{"formula": "Pm-3m CuAu3(111) on R-3m Ge4As2Te7(0001)", "xc": "r2SCAN+rVV10", "minimum distance across the interface d_min [Å]": 2.77, "potential step due to the interface dipole [eV]": 0.88}
{"formula": "Fd-3m MgAl2O4(100) on I41/amd Mg2NF(001)", "xc": "r2SCAN+rVV10", "minimum distance across the interface d_min [Å]": 1.91}
{"formula": "cubic Pt(100) deposited on tetragonal CuBS2(110)", "xc": "r2SCAN+rVV10", "minimum distance across the interface d_min [Å]": 2.07, "potential step due to the interface dipole [eV]": 0.928}
{"formula": "cubic Ir(111) deposited on orthorhombic Zn2PN3(100)", "xc": "r2SCAN+rVV10", "minimum distance across the interface d_min [Å]": 2.20, "potential step due to the interface dipole [eV]": 1.38}
{"formula": "cubic LiTl(110) deposited on rhombohedral Ga2O3(0001), coincidence cell 3", "xc": "r2SCAN+rVV10", "minimum distance across the interface d_min [Å]": 1.91, "potential step due to the interface dipole [eV]": -0.569}
{"formula": "hexagonal Mo2GaC(10-10) deposited on tetragonal Ca4P2O(001)", "xc": "r2SCAN+rVV10", "minimum distance across the interface d_min [Å]": 2.47, "potential step due to the interface dipole [eV]": 1.41}
{"formula": "hexagonal Nb5N6(0001) deposited on trigonal Mg3Sb2(0001)", "xc": "r2SCAN+rVV10", "minimum distance across the interface d_min [Å]": 2.07, "potential step due to the interface dipole [eV]": 0.42}
{"formula": "tetragonal Mo2B(101) deposited on trigonal MgI2(0001)", "xc": "r2SCAN+rVV10", "minimum distance across the interface d_min [Å]": 2.82, "potential step due to the interface dipole [eV]": 1.14}
{"formula": "trigonal PtSe2(0001) deposited on tetragonal InGaSb2(100) [zincblende (110)]", "xc": "r2SCAN+rVV10", "minimum distance across the interface d_min [Å]": 3.12, "potential step due to the interface dipole [eV]": 0.39}
{"formula": "trigonal TiTe2(0001) deposited on tetragonal MnF2(100)", "xc": "r2SCAN+rVV10", "minimum distance across the interface d_min [Å]": 3.10, "potential step due to the interface dipole [eV]": -0.58}
{"formula": "orthorhombic CrB(010) deposited on cubic SrTiO3(100)", "xc": "r2SCAN+rVV10", "minimum distance across the interface d_min [Å]": 1.81, "potential step due to the interface dipole [eV]": -0.17}
{"formula": "hexagonal LiPd(0001) deposited on orthorhombic GeAsSe(001)", "xc": "r2SCAN+rVV10", "minimum distance across the interface d_min [Å]": 2.33, "potential step due to the interface dipole [eV]": -1.13}
{"formula": "rhombohedral CsGeI3(11-20) deposited on cubic C(110)", "xc": "r2SCAN+rVV10", "minimum distance across the interface d_min [Å]": 2.08}
{"formula": "Fd-3m MgAl2O4(100) on Pm-3m SrTiO3(110), fit 3", "xc": "r2SCAN+rVV10", "minimum distance across the interface d_min [Å]": 1.75}
{"formula": "Fm-3m HfC(100) on R-3m AgInO2(01-12)", "xc": "r2SCAN+rVV10", "minimum distance across the interface d_min [Å]": 2.11, "potential step due to the interface dipole [eV]": -0.464}
{"formula": "Pm-3m SrTl(110) on R32 Ga7Te10(01-12)", "xc": "r2SCAN+rVV10", "minimum distance across the interface d_min [Å]": 2.79, "potential step due to the interface dipole [eV]": -1.57}
{"formula": "cubic Ca(110) deposited on monoclinic Cu2SiSe3(010)", "xc": "r2SCAN+rVV10", "minimum distance across the interface d_min [Å]": 2.82, "potential step due to the interface dipole [eV]": -1.29}
{"formula": "cubic Rh2P(110) deposited on cubic YNiSb(110)", "xc": "r2SCAN+rVV10", "minimum distance across the interface d_min [Å]": 2.28, "potential step due to the interface dipole [eV]": 1.33}
{"formula": "tetragonal AgLaOS(001) deposited on orthorhombic Sb2S3(100)", "xc": "r2SCAN+rVV10", "minimum distance across the interface d_min [Å]": 2.47}
{"formula": "hexagonal Zr2InN(0001) deposited on rhombohedral Ga2O3(0001)", "xc": "r2SCAN+rVV10", "minimum distance across the interface d_min [Å]": 2.10, "potential step due to the interface dipole [eV]": 0.69}
{"formula": "I-42d CdSnAs2(100) on I4/m Ga2Te5(121)", "xc": "r2SCAN+rVV10", "minimum distance across the interface d_min [Å]": 2.44}
{"formula": "Pm-3m TmAu(100) on I41/amd BaCu2O2(001)", "xc": "r2SCAN+rVV10", "minimum distance across the interface d_min [Å]": 2.06, "potential step due to the interface dipole [eV]": 1.18}
{"formula": "cubic CaO(100) deposited on cubic Cu3TaS4(100)", "xc": "r2SCAN+rVV10", "minimum distance across the interface d_min [Å]": 1.84}
{"formula": "Fm-3m Ni(111) on R-3m YOF(0001)", "xc": "r2SCAN+rVV10", "minimum distance across the interface d_min [Å]": 2.24, "potential step due to the interface dipole [eV]": 1.12}
{"formula": "rhombohedral LiPb(11-20) deposited on trigonal CaI2(0001)", "xc": "r2SCAN+rVV10", "minimum distance across the interface d_min [Å]": 3.35, "potential step due to the interface dipole [eV]": 0.366}
{"formula": "Fm-3m ZrB12(100) on Fm-3m SrO(100)", "xc": "r2SCAN+rVV10", "minimum distance across the interface d_min [Å]": 1.51, "potential step due to the interface dipole [eV]": 3.92}
{"formula": "P-6m2 MoP(10-10) on I41/a BaAu2O4(101)", "xc": "r2SCAN+rVV10", "minimum distance across the interface d_min [Å]": 1.53, "potential step due to the interface dipole [eV]": 1.60}
{"formula": "cubic TbZn(100) deposited on orthorhombic Sr3Sn2O7(100)", "xc": "r2SCAN+rVV10", "minimum distance across the interface d_min [Å]": 2.18, "potential step due to the interface dipole [eV]": 2.15}
{"formula": "orthorhombic AlInN2(010) [wurtzite (10-10)] deposited on cubic Si(100), coincidence cell 3", "xc": "r2SCAN+rVV10", "minimum distance across the interface d_min [Å]": 1.75, "potential step due to the interface dipole [eV]": -1.22}
{"formula": "tetragonal CoPt(001) deposited on SnSe(010) (Cmcm)", "xc": "r2SCAN+rVV10", "minimum distance across the interface d_min [Å]": 2.34, "potential step due to the interface dipole [eV]": 0.398}
{"formula": "P42/mnm MoO2(100) on I41md NbP(001)", "xc": "r2SCAN+rVV10", "minimum distance across the interface d_min [Å]": 2.03}
{"formula": "cubic Nb(100) deposited on cubic Cs2ZrCl6(100)", "xc": "r2SCAN+rVV10", "minimum distance across the interface d_min [Å]": 2.73, "potential step due to the interface dipole [eV]": 1.49}